Fr$_{2}$AgCmCl$_{6}$ (space group Fm$\bar{3}$m)
functional: r2SCAN+rVV10
effective density of valence states at 300 K: 2.5e+20 per cm³
distance to the next valence band of its spin: 0.00 eV
distance to the valence top of the other spin: 0.25 eV

fergusonite LaNbO$_{4}$ (space group C2/c), point defect V$_{O}^{0}$, 8f site at (0.24, 0.47, 0.18), O-rich conditions
functional: r2SCAN meta-GGA
unrelaxed formation energy: 6.23 eV
change of net moment: 0.0 μB

K₂NaRhF₆ (space group Fm-3m)
functional: HSE06 hybrid DFT
calculated least direct gap: 4.54 eV
calculated band gap with spin-orbit coupling: 4.45 eV

film of trigonal CaMg$_{2}$Bi$_{2}$ (0001) on cubic InP (111)A, fit 3
functional: r2SCAN+rVV10
work of separation: 1.07 J/m²
shortest distance across: 2.59 Å
interface dipole: -0.440 eV

LuCu$_{2}$O$_{4}$ (lutetium copper oxide) (space group I4$_{1}$/a), (101) facet, top layer O, then O and 3 Cu, from the bulk band edges
functional: r2SCAN meta-GGA
surface ionization energy: 6.82 eV

BiRuTe (space group P21/c), temperature: 600, bands: hse06, carriers: electrons, doping: 19
functional: phonons at Γ and the response to a field (r2SCAN)
static permittivity, as AMSET was given it: 37.3
polar phonon's effective energy: 25 meV

Y-Cu-Al compound Y$_{2}$CuAl (space group P4/mmm)
functional: MS1
volume: 22.3 Å³ per atom

CaGeSe2 (space group P4/mmm)
functional: r2SCAN meta-GGA
electron density of states mass: 0.33 m_e
effective density of conduction states at 300 K: 4.8e+18 per cm³
distance to the next conduction band: 0.07 eV
hole mass: 0.092 m_e
hole density of states mass: 0.14 m_e
effective density of valence states at 300 K: 1.3e+18 per cm³

BaSr$_{4}$S$_{5}$ (barium strontium sulfide) (space group Immm)
functional: r2SCAN+rVV10
shear modulus: 33.5 GPa
Young's modulus: 82.8 GPa
Poisson ratio: 0.24
density: 3.80 g/cm³
hydrostatic bulk modulus: 52.4 GPa
universal anisotropy index: 0.65

K$_{2}$Hg$_{3}$Te$_{2}$ (potassium mercury telluride) (space group C2/m)
functional: r2SCAN shifted to the HSE06 gap with spin–orbit coupling
refractive index at long wavelengths: 3.56
electronic permittivity: 12.7
refractive index at 589 nm: 3.82
birefringence at long wavelengths: 0.232
birefringence at 589 nm: 1.607
onset of direct absorption at 1 per μm: 0.58 eV

GaInSSe (space group R3m), -3% (0001) biaxial strain
functional: vdW-DF3-opt1
energy relative to the unstrained cell: 15.49 meV/atom
mean in-plane stress, positive in tension: -3.360 GPa

MnZrF$_{6}$ (manganese zirconium fluoride) (space group R$\bar{3}$), in the MnVF$_{6}$ lattice
functional: DFT (PBEsol)
net magnetic moment: 0.62 μB per atom